r2SCAN+U and HSE06 gives elpasolite K2NaCrF6 (remark: has imaginary modes) a high-frequency relative permittivity of 2.05, an ionic part of the relative permittivity of 4.75, a refr. index of 1.43, a birefringence magnitude of 0.000, a reflectance in the transparent region below the gap of 0.032 and an electronic contribution to the polarizability of 8.66 Å³ per formula unit.